Simulation summary

According to PET-OMat-S (machine-learned potential), copper chromate (CuCrO<sub>4</sub>) (No. 63) (+1.6% uniaxial strain along [100]) has a cell volume per atom of 12 Å^3/atom. At the r²SCAN level, BaBeTh<sub>2</sub>N<sub>4</sub> (No. 63) shows a distance to the convex hull of 7 meV atom⁻¹, an atomisation energy per atom of 6.12 eV per atom, a ρ<sub>calc</sub> of 8.31 g/cm3 and a formation energy with SOC of -1.515 eV per atom. According to r2SCAN+rVV10 and r2SCAN, La<sub>2</sub>ZnSe<sub>4</sub> (No. 227) has an electron polaron coupling constant α of 1.03, an E<sub>b</sub> (electron polaron) of 25 meV, an electron polaron mass of 0.27 m₀, a hole–LO-phonon Fröhlich coupling α<sub>h</sub> of 2.39, a hole-polaron binding energy E<sub>b</sub> of 60 meV and a polaron effective mass m<sub>p</sub>* (holes) of 2.3 m₀. At the r2SCAN+rVV10 shifted to the HSE06 gap level, Hf(SO<sub>4</sub>)<sub>2</sub>·4H<sub>2</sub>O (No. 70) shows an E<sub>onset</sub> (direct absorption, α = 1/μm) of 6.80 eV, a computed optical absorption onset relative to E<sub>g</sub> of 0.14 eV, an E<sub>onset</sub> (direct absorption, α = 10/μm) of 7.29 eV, an optical absorption coefficient for vertical transitions at a wavelength of 589 nm of 0.00 per μm and a maximum theoretical PV efficiency for a 0.5-micrometer-thick absorber (direct absorption only) of 0.0 %.